DFT results

crystal  symmetry  system  method  remark  result
Ag2Ga2S3Te  C2  holes  r2SCAN + spin-orbit coupling  -  600 K Seebeck coefficient when doped to 1e+18 carriers per cubic centimeter 703 uV/K; 600 K Seebeck coefficient when doped to 1e+19 carriers per cubic centimeter 506 uV/K; 600 K Seebeck coefficient when doped to 1e+20 carriers per cubic centimeter 317 uV/K; 600 K Seebeck coefficient when doped to 1e+21 carriers per cubic centimeter 156 uV/K
cubic LiO2Rh  -  holes  r2SCAN + spin-orbit coupling  The undoped crystal's own electrons and holes change the coefficient by 10 μV/K or more up to 10¹⁸ per cm³ at 900 K, and the second set's often at heavier doping and lower temperature too. Those values hang on the gap, and on giving electrons and holes the same relaxation time. r2SCAN usually makes a gap too narrow. HSE06 gives these bands a gap of 3.38 eV; The holes are so heavy that they may hop rather than move in bands, which the calculation assumes  600 K Seebeck coefficient when doped to 1e+18 carriers per cubic centimeter 919 uV/K; 600 K Seebeck coefficient when doped to 1e+19 carriers per cubic centimeter 721 uV/K; 600 K Seebeck coefficient when doped to 1e+20 carriers per cubic centimeter 522 uV/K; 600 K Seebeck coefficient when doped to 1e+21 carriers per cubic centimeter 325 uV/K
AgGaMgSe3  Cm  electrons  HSE06 + spin-orbit coupling  -  600 K Seebeck coefficient when doped to 1e+18 carriers per cubic centimeter -356 uV/K; 600 K Seebeck coefficient when doped to 1e+19 carriers per cubic centimeter -172 uV/K; 600 K Seebeck coefficient when doped to 1e+20 carriers per cubic centimeter -59 uV/K
LiMg2Tl  Fm-3m  holes  r2SCAN + spin-orbit coupling  The undoped crystal's own electrons and holes change the coefficient by 10 μV/K or more up to 10²¹ per cm³ at 300 K, up to 10²¹ at 600 K and up to 10²¹ at 900 K, and the second set's often at heavier doping and lower temperature too. Those values, of which some even have their sign reversed, hang on the overlap, and on giving electrons and holes the same relaxation time. r2SCAN can close a real gap. HSE06 gives these bands no gap  600 K Seebeck coefficient when doped to 1e+18 carriers per cubic centimeter -9 uV/K; 600 K Seebeck coefficient when doped to 1e+19 carriers per cubic centimeter -9 uV/K; 600 K Seebeck coefficient when doped to 1e+20 carriers per cubic centimeter -8 uV/K; 600 K Seebeck coefficient when doped to 1e+21 carriers per cubic centimeter 0 uV/K
La6MgS14Sn2  P3  holes  r2SCAN + spin-orbit coupling  -  600 K Seebeck coefficient when doped to 1e+18 carriers per cubic centimeter 608 uV/K; 600 K Seebeck coefficient when doped to 1e+19 carriers per cubic centimeter 411 uV/K; 600 K Seebeck coefficient when doped to 1e+20 carriers per cubic centimeter 227 uV/K; 600 K Seebeck coefficient when doped to 1e+21 carriers per cubic centimeter 91 uV/K
CdCu2Se3SnTe  Cm  electrons  HSE06 + spin-orbit coupling  -  600 K Seebeck coefficient when doped to 1e+18 carriers per cubic centimeter -286 uV/K; 600 K Seebeck coefficient when doped to 1e+19 carriers per cubic centimeter -133 uV/K; 600 K Seebeck coefficient when doped to 1e+20 carriers per cubic centimeter -77 uV/K
PtSe4  P21/c  electrons  HSE06 + spin-orbit coupling  -  600 K Seebeck coefficient when doped to 1e+18 carriers per cubic centimeter -14 uV/K; 600 K Seebeck coefficient when doped to 1e+19 carriers per cubic centimeter -18 uV/K; 600 K Seebeck coefficient when doped to 1e+20 carriers per cubic centimeter -47 uV/K; 600 K Seebeck coefficient when doped to 1e+21 carriers per cubic centimeter -69 uV/K
pyrochlore O7Pt2Tl2  -  holes  r2SCAN + spin-orbit coupling  The undoped crystal's own electrons and holes change the coefficient by 10 μV/K or more up to 10¹⁹ per cm³ at 900 K, and the second set's often at heavier doping and lower temperature too. Those values hang on the gap, and on giving electrons and holes the same relaxation time. r2SCAN usually makes a gap too narrow. HSE06 gives these bands a gap of 1.70 eV  600 K Seebeck coefficient when doped to 1e+18 carriers per cubic centimeter 637 uV/K; 600 K Seebeck coefficient when doped to 1e+19 carriers per cubic centimeter 441 uV/K; 600 K Seebeck coefficient when doped to 1e+20 carriers per cubic centimeter 250 uV/K; 600 K Seebeck coefficient when doped to 1e+21 carriers per cubic centimeter 103 uV/K
Ca3N2OZn  P4/mmm  holes  HSE06 + spin-orbit coupling  -  600 K Seebeck coefficient when doped to 1e+18 carriers per cubic centimeter 651 uV/K; 600 K Seebeck coefficient when doped to 1e+19 carriers per cubic centimeter 453 uV/K; 600 K Seebeck coefficient when doped to 1e+20 carriers per cubic centimeter 259 uV/K; 600 K Seebeck coefficient when doped to 1e+21 carriers per cubic centimeter 85 uV/K
Ba2TiSi2O8  P4bm  electrons  HSE06 + spin-orbit coupling  -  600 K Seebeck coefficient when doped to 1e+18 carriers per cubic centimeter -738 uV/K; 600 K Seebeck coefficient when doped to 1e+19 carriers per cubic centimeter -540 uV/K; 600 K Seebeck coefficient when doped to 1e+20 carriers per cubic centimeter -341 uV/K; 600 K Seebeck coefficient when doped to 1e+21 carriers per cubic centimeter -139 uV/K
Ca2Pd(PO4)2  C2/m  electrons  r2SCAN + spin-orbit coupling  -  600 K Seebeck coefficient when doped to 1e+18 carriers per cubic centimeter -769 uV/K; 600 K Seebeck coefficient when doped to 1e+19 carriers per cubic centimeter -571 uV/K; 600 K Seebeck coefficient when doped to 1e+20 carriers per cubic centimeter -372 uV/K; 600 K Seebeck coefficient when doped to 1e+21 carriers per cubic centimeter -166 uV/K
niobia  P21/m  holes  HSE06 + spin-orbit coupling  -  600 K Seebeck coefficient when doped to 1e+18 carriers per cubic centimeter 787 uV/K; 600 K Seebeck coefficient when doped to 1e+19 carriers per cubic centimeter 589 uV/K; 600 K Seebeck coefficient when doped to 1e+20 carriers per cubic centimeter 392 uV/K; 600 K Seebeck coefficient when doped to 1e+21 carriers per cubic centimeter 207 uV/K
Sr2PtO3  Immm  electrons  HSE06 + spin-orbit coupling  -  600 K Seebeck coefficient when doped to 1e+18 carriers per cubic centimeter -679 uV/K; 600 K Seebeck coefficient when doped to 1e+19 carriers per cubic centimeter -480 uV/K; 600 K Seebeck coefficient when doped to 1e+20 carriers per cubic centimeter -282 uV/K; 600 K Seebeck coefficient when doped to 1e+21 carriers per cubic centimeter -90 uV/K
AlInSe4Zn  I-4  electrons  HSE06 + spin-orbit coupling  -  600 K Seebeck coefficient when doped to 1e+18 carriers per cubic centimeter -376 uV/K; 600 K Seebeck coefficient when doped to 1e+19 carriers per cubic centimeter -189 uV/K; 600 K Seebeck coefficient when doped to 1e+20 carriers per cubic centimeter -66 uV/K
Y2GeNbN5  Cmc21  holes  HSE06 + spin-orbit coupling  -  600 K Seebeck coefficient when doped to 1e+18 carriers per cubic centimeter 582 uV/K; 600 K Seebeck coefficient when doped to 1e+19 carriers per cubic centimeter 386 uV/K; 600 K Seebeck coefficient when doped to 1e+20 carriers per cubic centimeter 204 uV/K; 600 K Seebeck coefficient when doped to 1e+21 carriers per cubic centimeter 84 uV/K
Cu2Te3Ti  C2/m  electrons  HSE06 + spin-orbit coupling  -  600 K Seebeck coefficient when doped to 1e+18 carriers per cubic centimeter -8 uV/K; 600 K Seebeck coefficient when doped to 1e+19 carriers per cubic centimeter -290 uV/K; 600 K Seebeck coefficient when doped to 1e+20 carriers per cubic centimeter -221 uV/K; 600 K Seebeck coefficient when doped to 1e+21 carriers per cubic centimeter -52 uV/K
Al10Ba3O20Pt  C2/m  holes  r2SCAN + spin-orbit coupling  -  600 K Seebeck coefficient when doped to 1e+18 carriers per cubic centimeter 701 uV/K; 600 K Seebeck coefficient when doped to 1e+19 carriers per cubic centimeter 502 uV/K; 600 K Seebeck coefficient when doped to 1e+20 carriers per cubic centimeter 302 uV/K; 600 K Seebeck coefficient when doped to 1e+21 carriers per cubic centimeter 83 uV/K
K3SiTe3  C2/m  electrons  HSE06 + spin-orbit coupling  -  600 K Seebeck coefficient when doped to 1e+18 carriers per cubic centimeter -581 uV/K; 600 K Seebeck coefficient when doped to 1e+19 carriers per cubic centimeter -384 uV/K; 600 K Seebeck coefficient when doped to 1e+20 carriers per cubic centimeter -198 uV/K; 600 K Seebeck coefficient when doped to 1e+21 carriers per cubic centimeter -55 uV/K
Cs(NH3)NH2  Pnma  electrons  r2SCAN + spin-orbit coupling  -  600 K Seebeck coefficient when doped to 1e+18 carriers per cubic centimeter -472 uV/K; 600 K Seebeck coefficient when doped to 1e+19 carriers per cubic centimeter -277 uV/K; 600 K Seebeck coefficient when doped to 1e+20 carriers per cubic centimeter -109 uV/K
BrCuH6N2  C2/c  holes  HSE06 + spin-orbit coupling  -  600 K Seebeck coefficient when doped to 1e+18 carriers per cubic centimeter 672 uV/K; 600 K Seebeck coefficient when doped to 1e+19 carriers per cubic centimeter 474 uV/K; 600 K Seebeck coefficient when doped to 1e+20 carriers per cubic centimeter 276 uV/K; 600 K Seebeck coefficient when doped to 1e+21 carriers per cubic centimeter 96 uV/K
SbSe3Si  R-3  electrons  HSE06 + spin-orbit coupling  -  600 K Seebeck coefficient when doped to 1e+18 carriers per cubic centimeter -405 uV/K; 600 K Seebeck coefficient when doped to 1e+19 carriers per cubic centimeter -223 uV/K; 600 K Seebeck coefficient when doped to 1e+20 carriers per cubic centimeter -135 uV/K; 600 K Seebeck coefficient when doped to 1e+21 carriers per cubic centimeter -86 uV/K
O6PbTi2  C2/m  holes  r2SCAN + spin-orbit coupling  The undoped crystal's own electrons and holes change the coefficient by 10 μV/K or more up to 10¹⁸ per cm³ at 900 K, and the second set's often at heavier doping and lower temperature too. Those values hang on the gap, and on giving electrons and holes the same relaxation time. r2SCAN usually makes a gap too narrow. HSE06 gives these bands a gap of 2.24 eV  600 K Seebeck coefficient when doped to 1e+18 carriers per cubic centimeter 796 uV/K; 600 K Seebeck coefficient when doped to 1e+19 carriers per cubic centimeter 597 uV/K; 600 K Seebeck coefficient when doped to 1e+20 carriers per cubic centimeter 399 uV/K; 600 K Seebeck coefficient when doped to 1e+21 carriers per cubic centimeter 208 uV/K
Ag2BeSe4Sn  I-42m  electrons  r2SCAN + spin-orbit coupling  The undoped crystal's own electrons and holes change the coefficient by 10 μV/K or more up to 10¹⁹ per cm³ at 600 K and up to 10¹⁹ at 900 K, and the second set's often at heavier doping and lower temperature too. Those values hang on the gap, and on giving electrons and holes the same relaxation time. r2SCAN usually makes a gap too narrow. HSE06 gives these bands a gap of 0.64 eV  600 K Seebeck coefficient when doped to 1e+18 carriers per cubic centimeter -122 uV/K; 600 K Seebeck coefficient when doped to 1e+19 carriers per cubic centimeter -147 uV/K; 600 K Seebeck coefficient when doped to 1e+20 carriers per cubic centimeter -114 uV/K
aluminum cesium sulfate  P-3m1  electrons  r2SCAN + spin-orbit coupling  -  600 K Seebeck coefficient when doped to 1e+18 carriers per cubic centimeter -498 uV/K; 600 K Seebeck coefficient when doped to 1e+19 carriers per cubic centimeter -302 uV/K; 600 K Seebeck coefficient when doped to 1e+20 carriers per cubic centimeter -127 uV/K